Computed values

According to PBEsol, Al6P2As3Sb [Cm] has a unit cell volume (Z = 2) of 550.6 Å³.

According to rev-vdW-DF2, YGaSe3 [P3m1] has a unit-cell volume of 133.3 Å³, a number of formula units Z of 1 and a volume per atom of 26.66 Å³.

According to r2SCAN, SrErNpO6 (strontium erbium neptunium oxide) [P-31c] has a unit-cell volume of 288.2 Å³, a number of atoms in the cell of 18 and a volume per atom of 16.01 Å³.

At the PBEsol level, In5P4As [R3m] shows a cell volume (hexagonal axes) of 776.6 Å³ and a number of formula units Z of 3.

At the PET-OMat-S (machine-learned potential) level, CdHg4SeS3Te [C222] shows a volume of the unit cell of 1177 Å³, a number of formula units Z of 4 and a volume per atom of 29.43 Å³.

According to PET-OMAD-S (machine-learned potential), GaInNSb [Pmm2] has a unit-cell volume of 83.77 Å³ and a number of atoms in the cell of 4.

At the r2SCAN level, K6PBr3 [R-3] shows a conventional cell volume (hexagonal axes) of 1349 Å³ and a number of formula units Z of 3.

At the r2SCAN level, Be2Hf intermetallic [P6/mmm] shows a cell volume V of 39.10 Å³ and a number of formula units Z of 1.

At the PET-OMAD-S (machine-learned potential) level, In3AlSbN3 [Pmm2] shows a cell volume of 142.4 Å³ and a number of formula units Z of 1.

According to PET-OMAD-S (machine-learned potential), 4H-Si has a unit cell volume (8 atoms) of 160.3 Å³.

At the r2SCAN+rVV10 level, Sc5SiTe5 [C2/m] shows a conventional cell volume of 575.3 Å³ and a number of formula units Z of 2.

According to MACE-MPA-0 (machine-learned potential), Ni2SnCuIn2 intermetallic [P3m1] has a unit-cell volume of 111.0 Å³ and a number of formula units Z of 1.

According to r2SCAN+D3(BJ), SnW3S4Te4 [P3m1] has a unit cell volume (Z = 1) of 272.8 Å³ and a volume per atom of 22.73 Å³.

According to CHGNet 0.3.0+D3(BJ) (machine-learned potential), HfNBr [Pmmn] has a unit cell volume of 125.3 Å³ and a number of atoms in the cell of 6.

At the r2SCAN level, Ti2MnAu intermetallic [P4/mmm] shows a volume of the unit cell of 64.96 Å³ and a number of formula units Z of 1.

At the PBE level, chalcopyrite FeAgSe2 [I-42d] shows a conventional cell volume of 386.4 Å³ and a number of formula units Z of 4.